DFT results

When AuZr4C2As in P-6m2 is calculated with DFT-r2SCAN, the real part of the relative permittivity at 633 nm is 4.3 and the ε″(633 nm) is 6.2. When Sc2HfSe4 in Cmmm is calculated with DFT-r2SCAN, the Sc 3d projected DOS at the Fermi level (states/eV per Sc atom) is 0.78, the Hf 5d projected DOS at the Fermi level (states/eV per Hf atom) is 1.18 and the Se 4p projected DOS at the Fermi level (states/eV per Se atom) is 0.087. When Zn4O3S in I-42m is calculated with DFT-r2SCAN, the strongest infrared line wavenumber is 327 1/cm, the intensity of the strongest IR band is 1384 km/mol, the IR intensity summed over all modes is 3942 km/mol and the maximum polar-mode LO frequency ωLO is 526 1/cm. When Ca2Ga2Br in P63/mmc is calculated with rev-vdW-DF2, the net spin moment is 0.00 μB/atom. When SnCs2Br5F in I4mm is calculated with r2SCAN+rVV10, the me* in the ab plane is 0.42 mₑ and the c-axis electron effective mass is 0.51 mₑ. We ran DFT-r2SCAN on the V3CP(100) surface in Cmcm (outermost layer V3CP, subsurface V3CP) and found that its surface energy per unit area is 2.92 J/m2. When Mo2OF8 in C2/m is calculated with rVV10 (remark: doubtful: the cells may be in different spin or electronic states, so their differences needn't come from the stated change), the heat of formation is -2.52 eV per atom. We ran DFT-r2SCAN on Ni2NbZrGe4 in P4mm and found that its product of resistivity and electron mean free path along the least favourable axis is 38.6 ×10⁻¹⁶ Ω m² and its current spin polarization is 20 %. When MnGa2Br8 in C2/m is calculated with r2SCAN+U+rVV10, the Ga quadrupolar coupling constant CQ (absolute value) is 16.3 MHz and the position of the highest-frequency peak in the gallium NQR spectrum is 8.65 MHz. We ran r2SCAN+rVV10 with HSE06 band edges on orthorhombic barium bromide (100) grown on cubic scandium oxide (100) and found that its valence band offset (film relative to the substrate) is 0.204 eV and its conduction band offset (film relative to the substrate) is -0.289 eV. We ran vdW-DF-cx on rhombohedral TaAgO3 in R3c and found that its heat of formation is -2.07 eV per atom. When Zr2O(AsO4)2 in Cmce is calculated with DFT-r2SCAN (remark: without LO-TO splitting), the top zone-centre optical mode is 1047 1/cm. When a neutral Nb interstitial in Ba2TiNbO6 in P4/mmm (30-atom cell, from the pure elements) is calculated with AM05 (remark: doubtful: it includes the strain energy of another functional's geometry), the energy of formation is 6.50 eV. When Al vacancy in MgAl2S4 in Pnma (site 4a at 0 0 0) is calculated with r2SCAN with HSE06 band edges, the unpaired electron count at charge -1 is 0.00, the unpaired electron count at charge -2 is 1 and the unpaired electron count at charge -3 is 0.00. We ran DFT-r2SCAN on Zn2Cd3S2Te3 in Imm2 and found that its calculated electronic band gap is 1.00 eV. When a substitutional cobalt impurity at the zinc site (Co_Zn) in GaZnAsS in R3m is calculated with DFT-HSE06, the (0/−) acceptor level above the valence band is 1.51 eV and the (0/−) acceptor level below the conduction band is 0.41 eV.